r2SCAN+rVV10 predicts that non-crystalline Al–B–O (31.6 at.% Al, 8.4 at.% B and 60 at.% O) (remark: a learned potential made the glass) has a Cahill-Pohl minimum thermal conductivity at 300 K of 1.4 W/m-K, a κ_min (Cahill-Pohl, high-T limit) of 1.9 W/m-K, a longitudinal acoustic (LA) sound velocity v_LA of 7.88 km/s and a transverse speed of sound of 4.38 km/s.
r2SCAN+rVV10 gives non-crystalline Ta–Si–O (25.6 at.% Ta, 3.5 at.% Si and 70.9 at.% O) (remark: a learned potential made the glass) a Cahill-Pohl minimum thermal conductivity at 300 K of 0.74 W/m-K, a κ_min (Cahill-Pohl, high-T limit) of 0.79 W/m-K, a longitudinal acoustic (LA) sound velocity v_LA of 3.92 km/s and a transverse speed of sound of 2.23 km/s.
r2SCAN+rVV10 predicts that non-crystalline Sn25.2In8Ga1.7O65 (remark: a learned potential made the glass) has a Cahill-Pohl minimum thermal conductivity at 300 K of 0.95 W/m-K, a κ_min (Cahill-Pohl, high-T limit) of 1.1 W/m-K, a longitudinal acoustic (LA) sound velocity v_LA of 5.24 km/s and a transverse speed of sound of 2.67 km/s.
r2SCAN+rVV10 gives non-crystalline Zr–Bi–Ti–O (17.5 at.% Zr, 9.8 at.% Bi, 7.7 at.% Ti and 65 at.% O) (remark: a learned potential made the glass) a Cahill-Pohl minimum thermal conductivity at 300 K of 0.85 W/m-K, a κ_min (Cahill-Pohl, high-T limit) of 0.94 W/m-K, a longitudinal acoustic (LA) sound velocity v_LA of 4.66 km/s and a transverse speed of sound of 2.47 km/s.
r2SCAN+rVV10 predicts that non-crystalline SiB4.2C4.8 (ρ = 2.847 g/cm³) (remark: a learned potential made the glass; the glass is under strong stress) has a Cahill-Pohl minimum thermal conductivity at 300 K of 1.9 W/m-K, a κ_min (Cahill-Pohl, high-T limit) of 3.9 W/m-K, a longitudinal acoustic (LA) sound velocity v_LA of 12.6 km/s and a transverse speed of sound of 7.15 km/s.
r2SCAN+rVV10 predicts that non-crystalline Al–Si–O–N (22 at.% Al, 18 at.% Si, 42 at.% O and 18 at.% N) (remark: a learned potential made the glass) has a Cahill-Pohl minimum thermal conductivity at 300 K of 1.4 W/m-K, a κ_min (Cahill-Pohl, high-T limit) of 1.9 W/m-K, a longitudinal acoustic (LA) sound velocity v_LA of 8.25 km/s and a transverse speed of sound of 4.66 km/s.
r2SCAN+rVV10 gives non-crystalline Hf–Te–O (30.3 at.% Hf, 3 at.% Te and 66.7 at.% O) (remark: a learned potential made the glass) a Cahill-Pohl minimum thermal conductivity at 300 K of 0.85 W/m-K, a κ_min (Cahill-Pohl, high-T limit) of 0.93 W/m-K, a longitudinal acoustic (LA) sound velocity v_LA of 4.41 km/s and a transverse speed of sound of 2.36 km/s.
r2SCAN+rVV10 predicts that amorphous Si23Te77 (remark: a learned potential made the glass; its conductivities tend to be high) has a Cahill-Pohl minimum thermal conductivity at 300 K of 0.22 W/m-K, a κ_min (Cahill-Pohl, high-T limit) of 0.23 W/m-K, a longitudinal acoustic (LA) sound velocity v_LA of 2.15 km/s and a transverse speed of sound of 1.17 km/s.
r2SCAN+rVV10 gives non-crystalline Zr–Hf–Y–O (23.3 at.% Zr, 5.5 at.% Hf, 5.5 at.% Y and 65.8 at.% O) (remark: a learned potential made the glass) a Cahill-Pohl minimum thermal conductivity at 300 K of 1.0 W/m-K, a κ_min (Cahill-Pohl, high-T limit) of 1.2 W/m-K, a longitudinal acoustic (LA) sound velocity v_LA of 5.56 km/s and a transverse speed of sound of 2.96 km/s.
r2SCAN+rVV10 predicts that non-crystalline AgSbSe (atomic ratio Ag:Sb:Se = 15:35:50) (remark: a learned potential made the glass; its conductivities tend to be high) has a Cahill-Pohl minimum thermal conductivity at 300 K of 0.30 W/m-K, a κ_min (Cahill-Pohl, high-T limit) of 0.30 W/m-K, a longitudinal acoustic (LA) sound velocity v_LA of 2.47 km/s and a transverse speed of sound of 1.26 km/s.
r2SCAN+rVV10 predicts that non-crystalline Ti–Pb–O (29.8 at.% Ti, 5.3 at.% Pb and 64.9 at.% O) (remark: a learned potential made the glass) has a Cahill-Pohl minimum thermal conductivity at 300 K of 1.0 W/m-K, a κ_min (Cahill-Pohl, high-T limit) of 1.2 W/m-K, a longitudinal acoustic (LA) sound velocity v_LA of 5.42 km/s and a transverse speed of sound of 2.78 km/s.
r2SCAN+rVV10 predicts that non-crystalline GeTeSe (atomic ratio Ge:Te:Se = 23:29:48) (remark: a learned potential made the glass; its conductivities tend to be high) has a Cahill-Pohl minimum thermal conductivity at 300 K of 0.23 W/m-K, a κ_min (Cahill-Pohl, high-T limit) of 0.24 W/m-K, a longitudinal acoustic (LA) sound velocity v_LA of 2.11 km/s and a transverse speed of sound of 1.12 km/s.
r2SCAN+rVV10 predicts that non-crystalline Nb–La–O (19.9 at.% Nb, 12.2 at.% La and 67.9 at.% O) (remark: a learned potential made the glass) has a Cahill-Pohl minimum thermal conductivity at 300 K of 0.80 W/m-K, a κ_min (Cahill-Pohl, high-T limit) of 0.87 W/m-K, a longitudinal acoustic (LA) sound velocity v_LA of 4.60 km/s and a transverse speed of sound of 2.35 km/s.
r2SCAN+rVV10 predicts that amorphous Ga45In36Sn11Zn8 oxide (remark: a learned potential made the glass) has a Cahill-Pohl minimum thermal conductivity at 300 K of 0.97 W/m-K, a κ_min (Cahill-Pohl, high-T limit) of 1.1 W/m-K, a longitudinal acoustic (LA) sound velocity v_LA of 5.21 km/s and a transverse speed of sound of 2.68 km/s.
r2SCAN+rVV10 predicts that non-crystalline Ta–La–O (23.1 at.% Ta, 7.7 at.% La and 69.2 at.% O) (remark: a learned potential made the glass) has a Cahill-Pohl minimum thermal conductivity at 300 K of 0.76 W/m-K, a κ_min (Cahill-Pohl, high-T limit) of 0.81 W/m-K, a longitudinal acoustic (LA) sound velocity v_LA of 4.17 km/s and a transverse speed of sound of 2.14 km/s.
r2SCAN+rVV10 predicts that non-crystalline Ta–Al–Zr–Si–O (18.4 at.% Ta, 5.6 at.% Al, 5.6 at.% Zr, 1.6 at.% Si and 68.8 at.% O) (remark: a learned potential made the glass) has a Cahill-Pohl minimum thermal conductivity at 300 K of 0.84 W/m-K, a κ_min (Cahill-Pohl, high-T limit) of 0.92 W/m-K, a longitudinal acoustic (LA) sound velocity v_LA of 4.41 km/s and a transverse speed of sound of 2.39 km/s.